DFT results

RPBE run on Zn4Cu5Ni2 [Immm], (001) slab (remark: relaxed again to a volume 8% larger than its try's) finished: energy of hydrogen adsorption with the revised Perdew–Burke–Ernzerhof (RPBE) functional = 0.02 eV, RPBE adsorption energy of CH3 = 1.06 eV, ΔE_H* − ΔE_CH3* from RPBE = -1.04 eV
HSE06 with spin-orbit coupling run on thallium tantalum selenide [I-43m] finished: HSE06 band-gap energy (SOC included) = 2.35 eV, VB-edge spin splitting Δ_v from HSE06 = 32 meV, VBM Rashba splitting coefficient calculated with HSE06 = 0.57 eV Å, HSE06 share of the spin texture along one axis near the VBM = 100 %, HSE06 overall share of valence-band-edge spins along a single axis = 33 %, CBM spin splitting (HSE06) = 0.000 meV